DFT results

formula & space group & functional & result \\
\hline
Cd2 Mg1 Te4 Zn1 & Pm & PBEsol & hole effective mass (harmonic mean over directions) 0.256 mₑ; isotropic shear modulus μ (Hill approximation) 14.72 GPa; Hill-averaged Young's modulus 39.51 GPa; highest phonon frequency at q = 0 for the cell used in the calculation 258.1 cm^-1; MgCdTe2–ZnCdTe2 mixing energy (Pmc21 endmembers as reference) 5.405 meV per atom; isotropic Poisson ratio (VRH) 0.342 \\
Rh1 Ti2 & C2/m & PBEsol & mean atomic volume 15.1 Å^3/atom \\